Computed values

compound  symmetry  functional  transverse sound velocity vt of the polycrystalline aggregate [km/s]  Debye temperature from elastic constants [K]
MnTaMoIr  #215  PET-OMat-S (machine-learned potential)  2.628  351.8